DFT results

crystal  space group  method  magnon energy bandwidth [meV]
antifluorite potassium hexabromoiridate(IV)  -  r2SCAN meta-GGA  147
AlNi₉La₂  Cmmm  r2SCAN meta-GGA  219